Computed values

Crystal; Symmetry; Case; Method; Average frequency-normalised phonon broadening at 300 K from Boltzmann transport in r2SCAN with a modified mass for one element [%]; Wave-like tunneling fraction of the lattice thermal conductivity at 300 K from the Boltzmann transport equation in r2SCAN with the mass of one element altered [%]; Four-phonon scattering fraction for heat-carrying modes at 300 K from the Boltzmann transport equation with r2SCAN and an altered atomic mass for one element [%]; Phonon MFP at 50% κ_L accumulation at 300 K from the r2SCAN BTE with the atomic mass of one element modified [nm]
Mn2In2O7; Fd-3m; temperature: 300, mass of: In, mass: 29.0; Boltzmann equation in r2SCAN, with In's mass set to 29; 4.88; 21.57; 11.6; 40.7